PET-OMAD-S (machine-learned potential) predicts that tetragonal BaMgCu in P4/nmm, #129 (-1% (001) biaxial strain) has a strain energy E$_{s}$ of 0.812 meV atom⁻¹ and an average in-plane normal stress (+ tensile, − compressive) of -0.484 GPa. DFT (r2SCAN) predicts that monoclinic Fe$_{6}$CN$_{2}$ in C2/m, #12 has a minimum Fe–N interatomic distance of 1.94 Å and a minimum Fe–C interatomic distance of 1.97 Å. r²SCAN+rVV10 shifted to the HSE06 gap predicts that Cs3TlCe2Se6 in C2/m has a theoretical blueshift of the absorption onset from the bandgap of 0.17 eV, a direct absorption edge (α = 10 μm⁻¹) of 1.86 eV, an α at 589 nm (direct transitions only) of 15 per μm and a maximum theoretical PV efficiency for a 0.5-micrometer-thick absorber (direct absorption only) of 27.2 %. DFT (r2SCAN) predicts that trigonal Sc$_{3}$MnPb$_{2}$ in P$\bar{3}$m1, #164 (remark: doubtful: the cell and its end members may not have kept one structure) has a Sc$_{2}$Pb–Mn$_{2}$Pb mixing energy (P63/mmc endmembers as reference) of -81.29 meV atom⁻¹. DFT (r2SCAN) predicts that orthorhombic Nb$_{2}$MoSi$_{6}$ in C222, #21 has a formation energy from the elements of -0.49 eV per atom. r²SCAN+rVV10 predicts that tetragonal Si$_{7}$Se$_{2}$ in I$\bar{4}$m2, #119 has a formation energy from the elements of -0.10 eV per atom. DFT (r2SCAN) gives tetragonal TiTaPdPt in P4mm, #99 an interband ε$_{2}$ at 0.5 eV of 44, an interband ε$_{2}$ at 0.75 eV of 41, an interband ε$_{2}$ at 1 eV of 42, an interband ε$_{2}$ at 1.25 eV of 37, an interband ε$_{2}$ at 1.5 eV of 28 and an interband ε$_{2}$ at 2 eV of 23. r²SCAN + SOC gives orthorhombic Fe$_{2}$Co$_{3}$Ni in Cmmm, #65 a Ni orbital moment for magnetization along the c axis of 0.067 μ_B. DFT (r2SCAN) gives monoclinic SrCd(SeO$_{3}$)$_{2}$ in P2$_{1}$/c, #14 an elastic constant C$_{44}$ of 18.7 GPa, an elastic constant C$_{55}$ of 12.3 GPa, an elastic constant C$_{66}$ of 18.3 GPa, an elastic constant C$_{15}$ of -2.5 GPa, an elastic constant C$_{25}$ of 1.3 GPa and an elastic constant C$_{35}$ of -9.7 GPa. DFT (r2SCAN) gives cubic HfNiGe in F$\bar{4}$3m, #216 a wavenumber ν̃ of the most intense IR line of 246 cm^-1, a maximum IR mode intensity of 735 km/mol, a sum of infrared (IR) band intensities of 769 km/mol and a max. polar LO freq. of 274 cm^-1. hybrid DFT (HSE06) predicts that IrRh2Pt in I-4m2 (remark: without LO-TO splitting) has a highest optical phonon frequency at Γ of 229 cm^-1. DFT (r2SCAN) gives L10 PdZn in P4/mmm a product of resistivity and electron mean free path along the least favourable axis of 14.7 ×10⁻¹⁶ Ω m². DFT (r2SCAN) gives rhombohedral PdPtAu$_{2}$ in R3m, #160 an absorption cross section per unit volume of a small sphere in water from 400 to 700 nm of 19 μm²/μm³ and an absorption cross section per unit volume of a small sphere in water from 700 to 1350 nm of 4.2 μm²/μm³. r²SCAN+rVV10 shifted to the HSE06 gap gives Fe(BC4N4)2·2H2O in I-42d a RI (long-wavelength limit) of 1.60, an ε$_{∞}$ of 2.55, a 589 nm refractive index of 1.62, a birefringence in the long-wavelength limit of 0.047, a Δn at 589 nm of 0.056 and a V-number of 39. DFT (r2SCAN) predicts that orthorhombic CaEu$_{4}$F$_{10}$ in Immm, #71 has a Ca-site V$_{zz}$ of -0.61 ×10²¹ V/m², a (V$_{xx}$ − V$_{yy}$)/V$_{zz}$ at the Ca site of 0.23, an unsigned quadrupole coupling constant (QCC) of Ca of 0.602 MHz and a highest Ca NQR frequency of 0.128 MHz. HISS+SOC gives the (11-20) surface of PtB in P-3m1 (9.2 Å film) a WF of 5.25 eV. DFT (r2SCAN) gives BaCrNiAs2 in I-4m2 a net spin moment of 0.40 μ_B/atom. r²SCAN+U predicts that orthorhombic ZnV$_{3}$O$_{8}$ in Iba2, #45 (600 K) has a lattice contribution to the thermal conductivity parallel to a of 1.4 W/(m·K), a κ$_{lat}$ (b axis) of 1.5 W/(m·K) and a lattice thermal conductivity along the c axis of 1.6 W/(m·K). DFT (r2SCAN) predicts that ZrTiTe in Pnma has an unsigned quadrupole coupling constant (QCC) of Ti of 16.3 MHz, a highest Ti NQR frequency of 3.18 MHz, a Te-site V$_{zz}$ of 6.11 ×10²¹ V/m² and a (V$_{xx}$ − V$_{yy}$)/V$_{zz}$ at the Te site of 0.74. r²SCAN+rVV10 predicts that monoclinic C$_{15}$H$_{12}$N$_{2}$O$_{2}$ in Cc, #9 has an energy above hull (E$_{hull}$) of 265 meV atom⁻¹, a cohesive energy (E$_{coh}$) of 5.19 eV per atom and a crystal density of 1.39 g cm⁻³. r²SCAN+rVV10 predicts that the (101) surface of C10H4O4Pb in P-1 (ending in O over O and C, from the bulk band edges) has a valence band maximum below the vacuum level of 6.91 eV. DFT (r2SCAN) predicts that monoclinic WTi$_{5}$ in C2/m, #12 (remark: without LO-TO splitting) has a highest optical phonon frequency at Γ of 270 cm^-1. r²SCAN+rVV10 predicts that tetragonal Zr$_{2}$SiAsSe$_{2}$ in P$\bar{4}$m2, #115 has a bulk modulus B$_{0}$ of 109 GPa. hybrid DFT (HSE06) predicts that Ba3InP3 in Pnma has a theoretical minimum direct band gap of 1.20 eV and a bandgap calculated with spin–orbit coupling (SOC) of 1.19 eV.